DFT results

With HSE, we obtain for a boron substitutional on aluminum paired with a vacant nitrogen site in wurtzite AlN (remark: B_Al–v_N can rearrange into a lower defect) a metastable (-1/-2) level relative to the valence band maximum of 5.59 eV and a metastable (-1/-2) level's depth below the conduction band minimum of 0.01 eV.